DFT results

NaLiTa2O4 [P-3m1] by PET-MAD-S 1.6 (machine-learned potential) -> unit cell volume 81.34 Å³, number of formula units Z 1
Mg2PdSn2 [I41/amd] by MACE-MPA-0 (machine-learned potential) -> unit cell volume 440.2 Å³, number of formula units Z 4
Ag3La2Pt3 [Amm2] by r²SCAN -> conventional cell volume 341.5 Å³, number of formula units Z 2
VIrAl2 [P4/mmm] by r2SCAN-L -> unit cell volume (Z = 1) 55.89 Å³
alpha-strontium pyrovanadate by r2SCAN+U -> volume of the unit cell (44 atoms) 640.6 Å³
Cl2I2LiNa3 [C2] by PBEsol -> unit-cell volume 522.9 Å³, number of formula units Z 2
CoCrNb2 [P4/mmm] by r²SCAN (remark: doubtful: a missing or small moment may come from starting with too little spin, or none) -> volume of the conventional unit cell 57.40 Å³, number of atoms in the cell 4
wurtzite indium(III) nitride [P63mc] by PET-OMAD-S+D3(BJ) (machine-learned potential) -> cell volume V (Z = 2) 60.91 Å³
yttrium oxyfluoride (YOF) [Imma] by r²SCAN -> unit-cell volume 211.7 Å³, number of formula units Z 4
BiInTi6 [Amm2] by r²SCAN -> volume of the conventional unit cell (Z = 2) 296.3 Å³, volume per atom 18.52 Å³
W3Re7 [P3m1] by MACE-MPA-0 (machine-learned potential) -> conventional cell volume (10 atoms) 154.7 Å³
FeMn [Pm-3m] by SevenNet-0 (machine-learned potential) -> unit cell volume (2 atoms) 22.36 Å³, volume per atom 11.18 Å³
HfO8SiSn2 [I-4m2] by r²SCAN -> volume of the unit cell (24 atoms) 286.0 Å³
Hf2ZrVN2 [Pm] by PBEsol -> volume of the conventional unit cell (Z = 1) 83.80 Å³, volume per atom 13.97 Å³
EuI3O9 [P21/c] by PBEsol -> unit cell volume (52 atoms) 754.8 Å³, volume per atom 14.52 Å³
Sr2ScNbO6 [Amm2] by SevenNet-l3i5+D3(BJ) (machine-learned potential) -> conventional cell volume (20 atoms) 272.3 Å³
GeSi7O16 [P3121] by r²SCAN -> unit cell volume 915.8 Å³, number of formula units Z 3, volume per atom 12.72 Å³
CaGa12O19 [P63mc] by r²SCAN -> unit cell volume 659.2 Å³, number of formula units Z 2
MoSiTa [Ima2] by PET-OMat-S (machine-learned potential) -> cell volume 185.1 Å³, number of formula units Z 4
V3GaC2 [P63/mmc] by PET-OMAD-S (machine-learned potential) -> unit cell volume 127.8 Å³, number of atoms in the cell 12
Bi2Sb2SeTe5 [Cm] by PBE+D3(BJ) -> cell volume V 634.3 Å³, number of formula units Z 2, volume per atom 31.71 Å³
C2N2Te [Cmce] by r2SCAN+D3(BJ) -> unit-cell volume (Z = 8) 861.3 Å³
B2CaO6Te [Pna21] by r²SCAN -> cell volume 492.0 Å³, number of atoms in the cell 40
rutile-type ZrO2 [P42/mnm] by r²SCAN -> volume of the unit cell 77.31 Å³, number of atoms in the cell 6, volume per atom 12.89 Å³